compound	symmetry	case	method	remark	surface energy [J/m2]
CuAs2(10-1) slab	P2_1/c, monoclinic	outermost layer Cu, subsurface As	r2SCAN meta-GGA	-	0.66
Cu2NiCo(11-20) slab	R-3m, rhombohedral	7.4 Å film	HSE06 hybrid DFT	doubtful: it includes the strain energy of another functional's geometry	1.72
Zr2Hf2CdN3(10-11) slab	P6_3/mmc, hexagonal	-	r2SCAN meta-GGA	-	1.92
cation-ordered rock-salt NbLi3O4(310) slab	-	outermost layer LiO (out of NbLi3O4), subsurface a half layer of Li4O4, Li2NbO3 (out of NbLi3O4) and Li2NbO3	r2SCAN meta-GGA	-	0.84
Sb8Te3	R-3m	(01-15) surface, ending in Sb over Te	r²SCAN+rVV10	-	0.46
UB2(10-10) slab	P6/mmm, hexagonal	-	r2SCAN meta-GGA	-	2.91
HgCd5O6(010) slab	C2/m, monoclinic	5.0 Å film	DFT (PBEsol)	-	1.40
Ba3RbO2(110) slab	Cmcm, orthorhombic	-	r2SCAN meta-GGA	-	0.09
AgSb3	R-3m	(10-14) surface	r²SCAN+rVV10	-	0.52
Pd2LaSb2(100) slab	P4/nmm, tetragonal	7.0 Å film	DFT (PBEsol)	-	0.94
NiIr3(110) slab	P4/mmm, tetragonal	5.7 Å film	DFT (PBEsol)	-	3.18
LaCaSiI3(0001) slab	P-3m1, trigonal	-	r2SCAN meta-GGA	-	0.02
ZnCdHg2S4(102) slab	I-42m, tetragonal	outermost layer S, subsurface Hg2CdZnS2	r2SCAN meta-GGA	-	0.36
Al5LiSb4Te2(13-1) slab	C2, monoclinic	-	r²SCAN+rVV10	may be polar	0.67
Zr3P(100) slab	I-4, tetragonal	-	r2SCAN meta-GGA	-	1.89
NbWFe4	P63mc	(11-20) surface	DFT (PBEsol)	-	3.32